- Ca3Ag3PSb2 [P-62m]: PET-OMat-S (machine-learned potential) volume of the unit cell 214.2 Å³, number of formula units Z 1
- Co$_{6}$Ga$_{2}$Se$_{7}$S$_{2}$ [F222]: DFT (r2SCAN) volume of the unit cell 1454 Å³, number of atoms in the cell 68, volume per atom 21.38 Å³
- barium manganese nitride Ba$_{4}$MnN$_{4}$ [P$\bar{1}$]: DFT (r2SCAN) volume of the unit cell (18 atoms) 407.2 Å³, volume per atom 22.62 Å³
- Li$_{3}$Ba$_{3}$SbBi$_{2}$ [P$\bar{6}$2m]: BEEF-vdW volume of the unit cell (9 atoms) 306.4 Å³
- NbMoS4 [Cmm2]: r2SCAN+rVV10 volume of the unit cell (12 atoms) 227.8 Å³, volume per atom 18.98 Å³
- calcium gold germanide CaAu$_{4}$Ge$_{2}$ [C2/m]: DFT (r2SCAN) volume of the unit cell 288.5 Å³, number of atoms in the cell 14, volume per atom 20.61 Å³
- magnesium scandium titanium sulfide Mg$_{2}$Sc$_{3}$TiS$_{8}$ [R$\bar{3}$m]: hybrid DFT (HSE06) volume of the unit cell (hexagonal axes) 890.4 Å³, number of formula units Z 3
- titanium gallium nitride Ti$_{2}$GaN [R$\bar{3}$m]: DFT (r2SCAN) volume of the unit cell (hexagonal axes, Z = 3) 155.1 Å³, volume per atom 12.93 Å³